First-principles data

PtSe$_2$ [R$\bar{3}$m], free carriers (electrons) by HSE06 + SOC => Seebeck coefficient at 900 K (doping 1e+18 per cm³) -340 μV/K, Seebeck coefficient at 900 K (doping 1e+19 per cm³) -493 μV/K, Seebeck coefficient at 900 K (doping 1e+20 per cm³) -326 μV/K, Seebeck coefficient at 900 K (doping 1e+21 per cm³) -147 μV/K
CoRhTeO$_6$ [P$\bar{3}$1c] by r2SCAN+U => log moment slope with log volume 0.00, hydrostatic bulk modulus 137 GPa
Ba3CuSb2O9 [C2/m], 121Sb Mössbauer spectrum by r2SCAN meta-GGA => isomer shift against InSb (Sb) 7.42 mm/s, quadrupole coupling (Sb) 2.28 mm/s, field gradient Vzz (Sb) -5.21 ×10²¹ V/m², field gradient's asymmetry (Sb) 0.96
10H-SiC [P3m1], at 300 K by r2SCAN meta-GGA => lattice thermal conductivity within one 100 nm grain (a) 98 W/(m K), lattice thermal conductivity within one 100 nm grain (b) 98 W/(m K), lattice thermal conductivity within one 100 nm grain (c) 55 W/(m K)
Rb$_2$Cu$_2$TiS$_4$ [P4$_2$/mcm], point defect V$_\text{S}$ by r2SCAN with HSE06 band edges (remark: further charges may be stable) => transition level above valence band (+1/0) 1.64 eV, transition level below conduction band (+1/0) 1.00 eV
ZrTi2Rh [Immm] by r2SCAN meta-GGA => unscreened plasma energy of free electrons 3.76 eV, least unscreened plasma energy over polarisations 2.59 eV, lowest plasmon 9.75 eV, plasmonic quality −ε1/ε2 at 633 nm 0.22, sunlight absorbed by an opaque piece 39 %, daylight through a 10 nm film 21 %
SrLa$_2$Ga$_3$ [P4/mmm] by GGA-PBEsol => volume 26 Å³ per atom
Zn$_3$Al$_2$S$_5$Se [R3] by DFT-LDA => electron effective mass 0.20 electron masses
CoSb$_2$O$_6$ [P$\bar{3}$1m] by r2SCAN+U => bulk modulus 144 GPa
Ag4Zn [I4/m] by r2SCAN meta-GGA => volume 17 Å³ per atom
Ba$_3$AgFe$_2$O$_9$ [P$\bar{3}$m1] by r2SCAN+U => volume 13 Å³ per atom
Na$_{15}$CuSi$_{16}$O$_{16}$N$_{16}$ [P1] by r2SCAN meta-GGA => hole self-trapping energy 1.26 eV, depth of the self-trapped hole's level 2.42 eV
β-Al0.5Ga1.5O3/β-AlGaO3 on β-Ga2O3(001) by a dielectric-dependent hybrid + SOC => electron barrier from the first layer into the second 0.494 eV, calculated first layer's gap 5.391 eV, calculated second layer's gap 6.044 eV
Mo3RhPt2 [Pmma] by GGA-PBEsol => density 14.75 g/cm³, energy above competing phases -12 meV/atom, states at Fermi level 0.52 per eV per atom
TiCo$_2$IrSi$_5$ [P3m1], (0001)-plane biaxial strain: -0.5% by r2SCAN meta-GGA => density of states within about 0.2 eV of the Fermi level 0.492 states/eV per atom, energy relative to the unstrained cell 0.705 meV/atom, mean in-plane stress, positive in tension -1.213 GPa
InGa$_2$NSb$_2$ [Cm] by r2SCAN+D4 => density of states within about 0.2 eV of the Fermi level 0.140 states/eV per atom
Sr$_2$Ta$_2$O$_7$ [Cmcm], point defect V$_\text{O}$, 8f site at (0, 0.21, 0.01) by DD-RSH-CAM (remark: further charges may be stable; The perfect crystal gains by a distortion that a defect or a carrier set off in another calculation, so it is probably unstable at 0 K, and these numbers are for the undistorted form) => transition level above valence band (+2/+1) 4.97 eV, transition level below conduction band (+2/+1) 0.80 eV
SrCo2P4 [I4/mmm] by r2SCAN meta-GGA => quadrupole coupling size (Co) 24.3 MHz, highest NQR line (Co) 5.21 MHz, field gradient Vzz (P) 7.06 ×10²¹ V/m², field gradient's asymmetry (P) 0.67
CsLiZrS$_3$ [Cmcm] by r2SCAN meta-GGA => elastic constant (C11) 96.1 GPa, elastic constant (C12) 14.6 GPa, elastic constant (C13) 18.3 GPa, elastic constant (C22) 47.9 GPa, elastic constant (C23) 17.9 GPa, elastic constant (C33) 118 GPa
BiSbP6 [P213] by HSE06 hybrid DFT => calculated least direct gap 2.28 eV, calculated band gap with spin-orbit coupling 1.94 eV
Ca$_2$LaIn$_3$ [Cmmm] by r2SCAN meta-GGA => bulk modulus 42 GPa
KPdPS4 [P42/mnm] by r2SCAN+rVV10 shifted to the HSE06 gap => calculated onset above band gap 0.44 eV, onset of direct absorption at 10 per μm 3.39 eV, direct absorption at 589 nm 0.00 per μm, efficiency of an ideal solar cell 0.5 μm thick by direct absorption 3.5 %
ZnSe [R3m], (0001)-plane biaxial strain: -1% by HSE06 hybrid DFT => lowest optical phonon at the zone centre (negative if imaginary) 44.11 cm⁻¹
Cs$_2$ThCl$_6$ [P$\bar{3}$m1] by HSE06 hybrid DFT => calculated band gap 6.3 eV
CaPdPt2 [R-3m] by r2SCAN meta-GGA => bulk modulus 150 GPa
FeNi$_3$ [Pnma] by r2SCAN meta-GGA => calculated band gap 0.0 eV
La$_2$Au [I4/mcm] by r2SCAN meta-GGA => mean Bader basin volume (La) 30.8 Å³, mean Bader basin volume (Au) 32.8 Å³
Hf$_2$AlGe$_3$ [Amm2] by r2SCAN meta-GGA => interband ε2 (0.5 eV) 36, interband ε2 (0.75 eV) 32, interband ε2 (1 eV) 31, interband ε2 (1.25 eV) 26, interband ε2 (1.5 eV) 25, interband ε2 (2 eV) 22
Ca2C4N4Se3S [P1] by BLYP (remark: doubtful: it includes the strain energy of another functional's geometry) => formation energy -0.5 eV per atom
Rh$_2$Se$_3$ [Pbcn], holes by r2SCAN + SOC (remark: The undoped crystal's own electrons and holes change the coefficient by 10 μV/K or more up to 10²⁰ per cm³ at 300 K, up to 10²⁰ at 600 K and up to 10²¹ at 900 K, and the second set's often at heavier doping and lower temperature too. Those values, of which some even have their sign reversed, hang on the overlap, and on giving electrons and holes the same relaxation time. r2SCAN can close a real gap. HSE06 gives these bands a gap of 0.20 eV) => highest power factor over relaxation time (300 K) 6.1 ×10¹⁰ W/(m K² s), highest power factor over relaxation time (600 K) 18 ×10¹⁰ W/(m K² s), highest power factor over relaxation time (900 K) 24 ×10¹⁰ W/(m K² s)
CoPd2Te2 [Ibam] by r2SCAN meta-GGA => hydrostatic bulk modulus 96.1 GPa
PbTm2Se4 [Pnma, no. 62] by r2SCAN+rVV10 => distance to the next valence band 0.06 eV